| Compound | Symmetry | Functional | Result |
|---|---|---|---|
| Cd2Zn4S2TeSe3 | Cm, no. 8 | r2SCAN | volume of the conventional unit cell 589.0 Å³; number of atoms in the cell 24 |
| Cu2AsBr | P3m1, no. 156 | PET-OMAD-S (machine-learned potential) | volume of the conventional unit cell (4 atoms) 79.07 Å³ |
| Bi2NiHfO6 | R3, no. 146 | r2SCAN+U+rVV10 | volume of the conventional unit cell (hexagonal axes, 30 atoms) 394.8 Å³ |
| Ge3Se2O4 | P1, no. 1 | SevenNet-0 (machine-learned potential) | volume of the conventional unit cell 174.5 Å³; number of atoms in the cell 9 |
| Cu7Te4 | P-3m1, no. 164 | r2SCAN+rVV10 | volume of the conventional unit cell 422.8 Å³; number of atoms in the cell 22 |
| TaNbSe3Te | P3m1, no. 156 | rVV10 | volume of the conventional unit cell 145.7 Å³; number of formula units Z 1 |
| Zr3ScCd4 | I4mm, no. 107 | OFR2 | volume of the conventional unit cell (16 atoms) 342.9 Å³; volume per atom 21.43 Å³ |
| HfZrSe2Te2 | Pm | LDA | volume of the conventional unit cell 153.0 Å³; number of atoms in the cell 6 |
| Mg5S3Cl4 | C2/m, no. 12 | r2SCAN | volume of the conventional unit cell 491.5 Å³; number of formula units Z 2; volume per atom 20.48 Å³ |
| SrLa5Ga5HfO18 | P3 | r2SCAN | volume of the conventional unit cell 363.6 Å³; number of formula units Z 1; volume per atom 12.12 Å³ |
| Mg2TaN3 | C2/c, no. 15 | MACE-MPA-0 (machine-learned potential) | volume of the conventional unit cell (Z = 4) 298.4 Å³; volume per atom 12.43 Å³ |
| Mg4PdAg2 | R-3m, no. 166 | r2SCAN | volume of the conventional unit cell (hexagonal axes) 401.4 Å³; number of atoms in the cell 21 |
| HfV2C2 | R-3m, no. 166 | AM05 | volume of the conventional unit cell (hexagonal axes) 170.1 Å³; number of formula units Z 3; volume per atom 11.34 Å³ |
| Mn3InC | Pm-3m | r2SCAN | volume of the conventional unit cell 68.15 Å³; number of atoms in the cell 5; volume per atom 13.63 Å³ |
| ScPt2Pd | P4/mmm, no. 123 | HSE06 | volume of the conventional unit cell (Z = 1) 62.77 Å³; volume per atom 15.69 Å³ |
| TlBi | Pm-3m, no. 221 | r2SCAN | volume of the conventional unit cell 61.66 Å³; number of atoms in the cell 2 |